Simulation summary

[DD-RSH-CAM] AgCuAl2S4 (space group I-42m), Sr on Ag's site (remark: further charges may be stable): (+1/−1) transition level above the valence band = 3.23 eV, (+1/−1) transition level below the conduction band = 0.06 eV
[HSE06 hybrid DFT] non-crystalline O₇₅W₂₅, point defect Nb_W, mean of the individual site values (remark: this method failed its lab check; a learned potential made the glass): (0/−1) acceptor level above the valence band = 1.20 eV, (0/−1) acceptor level below the conduction band = 2.56 eV
[HSE06 hybrid DFT] C₉H₅N₃ (space group P2₁/c), point defect O_N, at (0.27, 0.08, 0.11) on a 4e lattice site (remark: further charges may be stable): (+1/0) donor level above the valence band = 1.29 eV, (+1/0) donor level below the conduction band = 1.84 eV
[r2SCAN with HSE06 band edges] La₂MgPtO₆ (lanthanum magnesium platinum oxide) (space group P2₁/c), point defect V_Pt (remark: further charges may be stable): (0/−3) transition level above the valence band = 0.67 eV, (0/−3) transition level below the conduction band = 3.23 eV, (−3/−4) transition level above the valence band = 1.09 eV, (−3/−4) transition level below the conduction band = 2.81 eV
[r2SCAN with HSE06 band edges] tetragonal barium titanate (space group P4mm), point defect Fe_Ba (remark: By its imaginary polar vibration the perfect crystal would distort at 0 K, and these numbers are for the undistorted form): (+2/+1) double donor level above the valence band = 1.05 eV, (+2/+1) double donor level below the conduction band = 2.26 eV, (+1/0) donor level above the valence band = 2.20 eV, (+1/0) donor level below the conduction band = 1.11 eV
[HSE06 hybrid DFT] zircon-type hafnium silicate, point defect La_Hf: (+1/0) donor level above the valence band = 0.33 eV, (+1/0) donor level below the conduction band = 6.91 eV, (0/−1) acceptor level above the valence band = 0.52 eV, (0/−1) acceptor level below the conduction band = 6.72 eV
[r2SCAN with HSE06 band edges] In₂Si₂O₇ (indium disilicate) (space group C2/m), point defect V_O, 2c (0, 0, 0.5) (remark: further charges may be stable): (+2/0) transition level above the valence band = 3.73 eV, (+2/0) transition level below the conduction band = 0.99 eV
[r2SCAN+rVV10 with HSE06 band edges] PdGeS₃ (space group C2/m), point defect Sᵢ (remark: further charges may be stable): (+2/0) transition level above the valence band = 0.31 eV, (+2/0) transition level below the conduction band = 1.91 eV, (0/−2) transition level above the valence band = 2.10 eV, (0/−2) transition level below the conduction band = 0.13 eV
[r2SCAN with HSE06 band edges] KNa₂O(OH) (space group I4mm), point defect Hᵢ (remark: further charges may be stable): (+1/−1) transition level above the valence band = 3.14 eV, (+1/−1) transition level below the conduction band = 0.70 eV
[r2SCAN meta-GGA] bixbyite In2O3 (space group Ia-3), Zr on In's site next to interstitial F: (+1/0) donor level above the valence band = 0.02 eV
[HSE06 hybrid DFT] cubic gallium arsenide, As_Ga-N_As complex (remark: at or just beyond a band edge in HSE06): (+1/0) donor level above the valence band = -0.09 eV, (+1/0) donor level below the conduction band = 1.44 eV
[HSE06 hybrid DFT] orthorhombic germanium selenide, point defect V_Se: (+2/0) transition level above the valence band = 0.53 eV, (+2/0) transition level below the conduction band = 0.83 eV
[PBE0] low quartz (silica), C_O-Liᵢ complex (remark: the host may rearrange around C_O–Li_i(+3); C_O–Li_i(+3) may not be converged; C_O–Li_i(+1) is lower with its parts further apart): (+3/+1) transition level above the valence band = 1.60 eV
[HSE06 hybrid DFT] Zr₃TiO₈ (zirconium titanium oxide) (space group I4̄2m), point defect Oᵢ: (0/−2) transition level above the valence band = 2.54 eV, (0/−2) transition level below the conduction band = 2.59 eV
[r2SCAN with HSE06 band edges] Al5As3S3 (space group Pmm2), As on Al's site, site 1a at 0 0 0 (remark: further charges may be stable): (+2/+1) double donor level above the valence band = 0.47 eV, (+2/+1) double donor level below the conduction band = 1.84 eV, (+1/0) donor level above the valence band = 1.05 eV, (+1/0) donor level below the conduction band = 1.26 eV
[r2SCAN with HSE06 band edges] MgSn2O5 (space group Cmcm), Sn vacancy (remark: further charges may be stable): (−2/−3) triple acceptor level above the valence band = 2.73 eV, (−2/−3) triple acceptor level below the conduction band = 0.87 eV